{"formula": "V(110) contact to Bi2Se3 monolayer", "xc": "r2SCAN+rVV10", "remark": "the sheet didn't stay whole", "unrelaxed work of separation [J/m²]": 4.56, "spacing [Å]": 1.83, "work function of the contact [eV]": 4.96, "change of vacuum level on adding the sheet [eV]": 0.00230}
{"formula": "As(01-12) contact to ZrSe2 monolayer", "xc": "r2SCAN+rVV10", "unrelaxed work of separation [J/m²]": 0.329, "spacing [Å]": 3.29, "work function of the contact [eV]": 4.60, "change of vacuum level on adding the sheet [eV]": 0.572}
{"formula": "CoSi2(110) contact to antimonene monolayer", "xc": "r2SCAN+rVV10", "remark": "the sheet didn't stay whole", "unrelaxed work of separation [J/m²]": 1.414, "spacing [Å]": 2.373, "work function of the contact [eV]": 5.006, "change of vacuum level on adding the sheet [eV]": -0.557}
{"formula": "monolayer PtSe2 on Mg(10-10)", "xc": "r2SCAN+rVV10", "unrelaxed work of separation [J/m²]": 0.856, "spacing [Å]": 2.023, "work function of the contact [eV]": 3.787}
{"formula": "1T-TaSe2 contact to ZrS3 monolayer", "xc": "r2SCAN+rVV10", "unrelaxed work of separation [J/m²]": 0.276, "spacing [Å]": 3.372, "work function of the contact [eV]": 4.827}
{"formula": "MoSi2(110) contact to GaS monolayer", "xc": "r2SCAN+rVV10", "unrelaxed work of separation [J/m²]": 0.560, "spacing [Å]": 2.88, "work function of the contact [eV]": 4.22, "change of vacuum level on adding the sheet [eV]": -0.112}
{"formula": "Al(100) contact to SnSe2 monolayer", "xc": "r2SCAN+rVV10", "remark": "the sheet didn't stay whole", "unrelaxed work of separation [J/m²]": 5.140, "spacing [Å]": 1.663, "work function of the contact [eV]": 4.365, "change of vacuum level on adding the sheet [eV]": 0.720}
{"formula": "Zn(0001) contact to phosphorene monolayer", "xc": "r2SCAN+rVV10", "unrelaxed work of separation [J/m²]": 0.539, "spacing [Å]": 2.959, "work function of the contact [eV]": 4.332, "change of vacuum level on adding the sheet [eV]": 0.037}
{"formula": "Al(110) contact to antimonene monolayer", "xc": "r2SCAN+rVV10", "unrelaxed work of separation [J/m²]": 0.741, "spacing [Å]": 2.50, "work function of the contact [eV]": 4.19}
{"formula": "monolayer antimonene on Ir(100)", "xc": "r2SCAN+rVV10", "remark": "the sheet didn't stay whole", "unrelaxed work of separation [J/m²]": 2.28, "spacing [Å]": 2.32, "work function of the contact [eV]": 5.75, "change of vacuum level on adding the sheet [eV]": -1.19}
{"formula": "NiAl(110) contact to WSSe monolayer (Se side down)", "xc": "r2SCAN+rVV10", "unrelaxed work of separation [J/m²]": 0.356, "spacing [Å]": 3.514, "work function of the contact [eV]": 4.881, "change of vacuum level on adding the sheet [eV]": 0.532}
{"formula": "Sc(0001) contact to MoSSe monolayer (Se side down)", "xc": "r2SCAN+rVV10", "unrelaxed work of separation [J/m²]": 2.289, "spacing [Å]": 2.017, "work function of the contact [eV]": 3.861, "change of vacuum level on adding the sheet [eV]": 1.143}